PBE+U gives thulium orthoferrite (TmFeO3) in Pnma, No. 62 (remark: 4f moments left out) a spin moment of Fe of 3.83 μB.